DFT results

| Formula | Space group | Method | Optical constant k of the film at 365 nm | Film refractive index at 365 nm |
|---|---|---|---|---|
| NiCo3O6 | P2/m | r²SCAN, with independent particles | 1.85 | 2.18 |
| LiSrSb2 | P4/nmm | r²SCAN+rVV10, with independent particles | 1.49 | 2.47 |
| Ni6SbTe2 | I-4m2 | r²SCAN+rVV10, with independent particles | 1.78 | 1.99 |
| Cr3Rh7 | C2/m | r²SCAN, with independent particles | 4.18 | 2.33 |
| BaV4O9 | P2/c | r²SCAN+U with the gap of HSE06, with independent particles | 0.27 | 2.20 |